When cubic Mg16Al13 (I-43m) is calculated with r²SCAN, the density ρ is 2.16 g/cm3, the energy relative to competing phases is 20 meV atom⁻¹, the E_coh is 2.55 eV/atom and the density of states at the Fermi level is 0.32 per eV per atom.
We ran r²SCAN on RaBiPtO6 (P312) and found that its electric field gradient Vzz at O is -12.8 ×10²¹ V/m², its EFG asymmetry parameter η at the O site is 0.66, its absolute value of eQV_zz/h at the oxygen nucleus is 7.93 MHz and its maximum oxygen nuclear quadrupole resonance (NQR) frequency is 2.22 MHz.